Computed values

tetragonal CaLa2Se4 (I-42d) was studied in r2SCAN and r2SCAN+rVV10, where its largest component of the Pockels tensor equals 0.91 pm/V, its largest product of the cubed refractive index and the Pockels coefficient equals 19.3 pm/V and its highest n³r normalized by the relative permittivity in the field direction equals 0.98 pm/V. Within r2SCAN meta-GGA, orthorhombic YAgSe2 (P212121) is found to have a largest component of the Pockels tensor of 1.58 pm/V, a largest product of the cubed refractive index and the Pockels coefficient of 33.3 pm/V and a highest n³r normalized by the relative permittivity in the field direction of 2.02 pm/V. Within r2SCAN meta-GGA, Cu3GaAl2Se6 (C2) is found to have a largest component of the Pockels tensor of 2.10 pm/V, a largest product of the cubed refractive index and the Pockels coefficient of 45.1 pm/V and a highest n³r normalized by the relative permittivity in the field direction of 4.63 pm/V. Within r2SCAN meta-GGA, CaLaMgTaO6 (Pc) is found to have a largest component of the Pockels tensor of 3.87 pm/V, a largest product of the cubed refractive index and the Pockels coefficient of 32.5 pm/V and a highest n³r normalized by the relative permittivity in the field direction of 1.38 pm/V. BaGa12O19 (P63mc) was studied in r2SCAN meta-GGA, where its largest component of the Pockels tensor equals 1.79 pm/V, its largest product of the cubed refractive index and the Pockels coefficient equals 13.7 pm/V and its highest n³r normalized by the relative permittivity in the field direction equals 0.89 pm/V. Within r2SCAN and r2SCAN+rVV10, Tl3VSe4 (I-43m) is found to have a largest component of the Pockels tensor of 1.86 pm/V, a largest product of the cubed refractive index and the Pockels coefficient of 46.8 pm/V, a highest n³r normalized by the relative permittivity in the field direction of 2.27 pm/V and a refractive index of 2.931. Within r2SCAN and r2SCAN+rVV10, orthorhombic CsSmSiS4 (P212121) is found to have a largest component of the Pockels tensor of 0.67 pm/V, a largest product of the cubed refractive index and the Pockels coefficient of 5.88 pm/V and a highest n³r normalized by the relative permittivity in the field direction of 0.62 pm/V. Sc2Zr8O19 (P-4m2) was studied in r2SCAN meta-GGA, where its largest component of the Pockels tensor equals 0.72 pm/V, its largest product of the cubed refractive index and the Pockels coefficient equals 7.92 pm/V and its highest n³r normalized by the relative permittivity in the field direction equals 0.16 pm/V. SrGeS2 (Pm) was studied in r2SCAN meta-GGA, where its largest component of the Pockels tensor equals 45.2 pm/V, its largest product of the cubed refractive index and the Pockels coefficient equals 1130 pm/V and its highest n³r normalized by the relative permittivity in the field direction equals 38.3 pm/V. Within r2SCAN meta-GGA, monoclinic SrHfSi2O7 (C2) is found to have a largest component of the Pockels tensor of 2.67 pm/V, a largest product of the cubed refractive index and the Pockels coefficient of 14.5 pm/V and a highest n³r normalized by the relative permittivity in the field direction of 1.13 pm/V. Within r2SCAN meta-GGA, rhombohedral Zn3ScGaO6 (R3m) is found to have a largest component of the Pockels tensor of 0.68 pm/V, a largest product of the cubed refractive index and the Pockels coefficient of 5.52 pm/V and a highest n³r normalized by the relative permittivity in the field direction of 0.45 pm/V. ZrTi2O6 (Cm) was studied in r2SCAN meta-GGA, where its largest component of the Pockels tensor equals 11.1 pm/V, its largest product of the cubed refractive index and the Pockels coefficient equals 140 pm/V and its highest n³r normalized by the relative permittivity in the field direction equals 3.80 pm/V. SrAl4O7 (Pmn21) was studied in r2SCAN meta-GGA, where its largest component of the Pockels tensor equals 4.18 pm/V, its largest product of the cubed refractive index and the Pockels coefficient equals 18.3 pm/V and its highest n³r normalized by the relative permittivity in the field direction equals 1.66 pm/V. Within r2SCAN meta-GGA, AgHg2BS4 (Pmn21) is found to have a largest component of the Pockels tensor of 10.3 pm/V, a largest product of the cubed refractive index and the Pockels coefficient of 244 pm/V and a highest n³r normalized by the relative permittivity in the field direction of 12.8 pm/V. Within r2SCAN meta-GGA, orthorhombic LaGaOSe2 (Pca21) is found to have a largest component of the Pockels tensor of 1.57 pm/V, a largest product of the cubed refractive index and the Pockels coefficient of 25.0 pm/V and a highest n³r normalized by the relative permittivity in the field direction of 1.49 pm/V. Ag3PO4 (R3c) was studied in r2SCAN meta-GGA, where its largest component of the Pockels tensor equals 3.92 pm/V, its largest product of the cubed refractive index and the Pockels coefficient equals 33.4 pm/V and its highest n³r normalized by the relative permittivity in the field direction equals 1.97 pm/V.